Simulation summary

Compound, Symmetry, Theory, Result
Na2Li2MoO4, C2/m, optB88-vdW, net magnetization 0.22 μB per atom
CaAu8Zn2, C2/m, r2SCAN, stiffness coefficient c44 45.0 GPa; stiffness coefficient c55 22.4 GPa; stiffness coefficient c66 54.8 GPa; stiffness coefficient c15 2.3 GPa; stiffness coefficient c25 7.0 GPa; stiffness coefficient c35 5.3 GPa